Calculated properties

| formula | symmetry | functional | remark | result |
|---|---|---|---|---|
| tetragonal Li<sub>3</sub>Al<sub>2</sub>SbTe<sub>2</sub>Br<sub>2</sub> | I-4m2 | r2SCAN+rVV10 | - | volume of the unit cell (Z = 2) 550.2 Å³; volume per atom 27.51 Å³ |
| fluorite-type chromium dihydride | - | PET-OMat-S (machine-learned potential) | not the ground state | volume of the unit cell 70.65 Å³; number of atoms in the cell 12; volume per atom 5.888 Å³ |
| Eu2Nd3Ge3C | P63/mcm | PBE+U | - | volume of the unit cell (Z = 2) 470.7 Å³ |
| trigonal titanium aluminum silicide TiAlSi | P3<sub>2</sub>12 | r²SCAN | - | volume of the unit cell (Z = 3) 137.0 Å³ |